When O vacancy in Pb2NbO2(SeO3)2Cl (space group P21) (site 2a at 0.33 0.51 0.76, in the growth that favours it most) is calculated with r2SCAN with HSE06 band edges (remark: further charges may be stable), the formation energy with Fermi level at valence band top (charge +2) is -2.29 eV, the formation energy with Fermi level at valence band top (charge +1) is -0.13 eV and the formation energy with Fermi level at valence band top (charge 0) is 2.02 eV.
We ran r2SCAN with HSE06 band edges on an oxygen-on-fluorine substitution in La2NBr2F (space group #72) (in the growth that favours it most) (remark: further charges may be stable) and found that its formation energy with Fermi level at valence band top (charge 0) is 1.60 eV and its formation energy with Fermi level at valence band top (charge -1) is 2.40 eV.
When W on Mo's site in W7MoSe16 (space group P-6m2) (in the growth that favours it most) is calculated with r2SCAN+rVV10 with HSE06 band edges, the formation energy with Fermi level at valence band top (charge 0) is 0.02 eV.
When a fluorine-on-oxygen substitution in RbYO2 (space group #166) (in the growth that favours it most) is calculated with r2SCAN with HSE06 band edges, the formation energy with Fermi level at valence band top (charge +1) is -2.61 eV and the formation energy with Fermi level at valence band top (charge 0) is 2.51 eV.